Formula	Space group	Functional	Reflectivity difference ΔR between polarisations at λ = 633 nm [points]	avg. imaginary dielectric constant from band-to-band transitions (800–2500 nm)	Average 700–1350 nm optical absorption per particle volume for a small spherical nanoparticle in water [μm² per μm³]	Average 400–700 nm optical absorption per particle volume for a small spherical nanoparticle in water [μm² per μm³]
Sc$_2$ZrN$_3$	Immm, orthorhombic	r²SCAN	24	0.8	31.78	13.0